Computed values

Within PBEsol, quasi-harmonic to first order, at constant pressure, O4 Th1 Ti1 in I41/amd, No. 141 is found to have a PBEsol specific heat at constant pressure at 300 K of 117.0 J/(mol K).